Computed values

When Bi₄Ta₂O₁₁ (bismuth tantalum oxide) (P1̄, No. 2) is calculated with r²SCAN, the calculated least direct gap with spin-orbit coupling is 2.96 eV. We ran r²SCAN on KTl₂GaF₆ (potassium thallium gallium fluoride) (Fm3̄m, No. 225) and found that its calculated least direct gap with spin-orbit coupling is 4.80 eV. We ran r²SCAN on Ba₃MgTaNbO₉ (P3m1, No. 156) and found that its calculated least direct gap with spin-orbit coupling is 3.66 eV.